DFT results

Compound & Symmetry & Functional & Remark & Result \\
\hline
Hg2CdTe2Se & P3m1 & r2SCAN & - & volume of the conventional unit cell 199.5 Å³; number of atoms in the cell 6; volume per atom 33.25 Å³ \\
GeSiC3 & Imm2 & PBEsol & - & cell volume V 198.2 Å³; number of formula units Z 4 \\
intermetallic ZrNb$_{2}$Pd$_{3}$Zn$_{6}$ & Imm2 & r2SCAN & - & cell volume V (24 atoms) 369.7 Å³ \\
Sr$_{2}$MgO$_{2}$(SO$_{4}$) & Pmma & r2SCAN & - & unit cell volume (20 atoms) 259.4 Å³ \\
BaAuSiGe$_{2}$ & I4mm & r2SCAN & - & unit cell volume (10 atoms) 218.8 Å³; volume per atom 21.88 Å³ \\
intermetallic SrErGa & Pnma & r2SCAN & - & cell volume V (Z = 4) 358.0 Å³ \\
barium tungstate & I4$_{1}$/amd & WC & - & volume of the conventional unit cell (24 atoms) 458.1 Å³; volume per atom 19.09 Å³ \\
YNb$_{3}$O$_{6}$ (yttrium niobium oxide) & P6$_{3}$22 & r2SCAN & - & cell volume V (20 atoms) 255.2 Å³ \\
ScInN$_{2}$ (scandium indium nitride) & P2/m & PET-OMAD-S (machine-learned potential) & - & unit-cell volume (16 atoms) 189.8 Å³ \\
intermetallic TiNbCu$_{8}$ & P4/m & MACE-MPA-0 (machine-learned potential) & - & volume of the unit cell 130.8 Å³; number of formula units Z 1 \\
InGaSe2 & I222 & PBEsol & - & volume of the conventional unit cell 390.9 Å³; number of atoms in the cell 16; volume per atom 24.43 Å³ \\
BaLaFe$_{2}$O$_{6}$ (barium lanthanum iron oxide) & Fm-3m & r2SCAN & doubtful & unit cell volume 480.7 Å³; number of formula units Z 4; volume per atom 12.02 Å³ \\
Rb$_{3}$KS$_{2}$ (rubidium potassium sulfide) & P-4m2 & PBEsol & - & unit cell volume 219.7 Å³; number of formula units Z 1; volume per atom 36.62 Å³ \\
NbWTiVO$_{8}$ & Cm & LDA & - & unit cell volume (24 atoms) 286.3 Å³; volume per atom 11.93 Å³ \\
Cs$_{2}$AuCl (cesium gold chloride) & Cmcm & r2SCAN+rVV10 & - & unit cell volume (16 atoms) 644.0 Å³ \\
Gd$_{3}$YO$_{6}$ (gadolinium yttrium oxide) & Ia-3 & r2SCAN+rVV10 & - & cell volume 1233 Å³; number of atoms in the cell 80; volume per atom 15.41 Å³ \\
W$_{2}$GeC & P6$_{3}$/mmc & HSE03 & - & cell volume V (8 atoms) 105.6 Å³ \\
Ba$_{4}$CaScRuMoO$_{12}$ & Pmmn & r2SCAN+U+rVV10 & - & cell volume V (40 atoms) 558.8 Å³ \\
rock-salt sodium fluoride & Fm-3m & r2SCAN & - & unit cell volume 98.16 Å³; number of formula units Z 4 \\
intermetallic CoPt$_{6}$Ni & P4/mmm & PBEsol & - & cell volume V (8 atoms) 112.0 Å³ \\
YTiN2 & P4/nmm & r2SCAN & - & conventional cell volume 105.4 Å³; number of atoms in the cell 8 \\
WTiSn$_{2}$Se$_{8}$ (tungsten titanium tin selenide) & C2/m & PET-OMAD-S (machine-learned potential) & - & cell volume V 587.4 Å³; number of formula units Z 2 \\
CaMg2Bi2 & P-3m1 & PBE & - & cell volume 153.6 Å³; number of atoms in the cell 5 \\
LiAlHf2O6 & P4/mmm & MACE-MPA-0 (machine-learned potential) & - & unit cell volume (10 atoms) 134.5 Å³ \\
TiPtS$_{4}$ (titanium platinum sulfide) & P2/m & PBE+D3(BJ) & - & conventional cell volume (Z = 1) 109.0 Å³ \\
CeCuMgS3 & P21/m & r2SCAN & - & unit-cell volume 239.0 Å³; number of formula units Z 2 \\
W3Cr2 & P4/mmm & PBEsol & - & volume of the unit cell 139.3 Å³; number of formula units Z 2 \\
Mn2TaSe6 & R-3 & r2SCAN+rVV10 & - & conventional cell volume (hexagonal axes, 27 atoms) 595.6 Å³ \\
GdCuO2 & P63/mmc & r2SCAN & - & unit cell volume 128.0 Å³; number of formula units Z 2 \\
VGe$_{2}$O$_{6}$ & C2/c & CHGNet 0.3.0 (machine-learned potential) & - & conventional cell volume 471.0 Å³; number of atoms in the cell 36 \\
Hf2CN & P4/mmm & PBE & - & cell volume V 48.77 Å³; number of atoms in the cell 4 \\
Al$_{3}$VO$_{6}$ (aluminum vanadium oxide) & C2 & r2SCAN+U & - & unit-cell volume 712.0 Å³; number of formula units Z 8; volume per atom 8.900 Å³ \\